Computed values

At the r2SCAN level, LaPtAu2 in C2/c, #15 shows a unit cell volume (Z = 4) of 346.4 Å³. At the PET-OMat-S (machine-learned potential) level, Pd4Se7S in R3, #146 shows a cell volume (hexagonal axes) of 729.9 Å³ and a number of atoms in the cell of 36. At the rVV10 level, ZrVNb2N4 in P3m1, #156 shows a cell volume V (Z = 1) of 87.55 Å³. According to r²SCAN+SOC, Ag4Au2TaNbS8 in P-4m2 has a volume of the unit cell of 433.9 Å³, a number of formula units Z of 1 and a volume per atom of 27.12 Å³.